DFT results

compound & space group & method & result \\
\hline
B1 CaO & - & PET-MAD-S 1.6 (machine-learned potential) & unit cell volume 110.5 Å³; number of formula units Z 4; volume per atom 13.81 Å³ \\
LiBaSb & #194 & r2SCAN+rVV10 & cell volume (6 atoms) 189.8 Å³; volume per atom 31.63 Å³ \\
Nd2Cu2Hg & Cmmm & rev-vdW-DF2 & cell volume (10 atoms) 224.9 Å³ \\
YHf$_2$ZrN$_5$ & #63 & r2SCAN & volume of the unit cell (Z = 4) 455.4 Å³ \\
alpha-Al & - & LDA & unit cell volume (4 atoms) 62.52 Å³ \\
FeB-type HfSi & #62 & SevenNet-l3i5 (machine-learned potential) & cell volume V 137.3 Å³; number of formula units Z 4 \\
Hg$_3$ZnSe$_3$Te & #6 & r2SCAN+SOC & unit cell volume 231.6 Å³; number of formula units Z 1; volume per atom 28.96 Å³ \\
Cs$_2$Nb$_3$Se$_6$ & #193 & r2SCAN & conventional cell volume 594.0 Å³; number of formula units Z 2 \\
ordered SrS$_{0.8}$Se$_{0.2}$ & #12 & MACE-MPA-0 (machine-learned potential) & unit cell volume (20 atoms) 570.5 Å³ \\
theta-TaN & #187 & PBE & unit cell volume 21.89 Å³; number of formula units Z 1 \\
Li3MgRu4Zn4 & Cm & r2SCAN & volume of the conventional unit cell (24 atoms) 323.7 Å³ \\
PtNi$_4$ & #87 & r2SCAN & unit-cell volume 116.1 Å³; number of formula units Z 2; volume per atom 11.61 Å³ \\
TaSe$_2$ & #42 & rVV10 & unit cell volume (Z = 4) 277.6 Å³ \\
GeC & #166 & LDA & volume of the unit cell (hexagonal axes) 144.7 Å³; number of formula units Z 6; volume per atom 12.06 Å³ \\
Pb2BiNbO6 & P4/mmm & PBE & cell volume 155.1 Å³; number of atoms in the cell 10 \\
FeCo$_3$ & #221 & EAM (force field) & unit cell volume (Z = 1) 45.05 Å³; volume per atom 11.26 Å³ \\